Computed values

* MgMn₂S₄ (Fd-3m, #227): DFT-PBE (remark: another spin order may be lower) magnetic moment per formula unit 4.02 μB
* Sr₂Sb₂O₂S₃ (C2/m, #12): r²SCAN+rVV10 magnetic moment per formula unit 0.00 μB